ScPdCu3Ni in R3m, +0.5% biaxial strain in the (0001) plane / DFT-r2SCAN / strain along the (0001) plane normal -0.429 %
Sc2InAlN4 in R3m, +2.25% biaxial strain in the (0001) plane / DFT-r2SCAN / strain along the (0001) plane normal -0.935 %
trigonal AlGaIn6N8 in P3m1, (0001) in-plane biaxial strain of -1.2% / DFT-r2SCAN / strain along the (0001) plane normal 0.816 %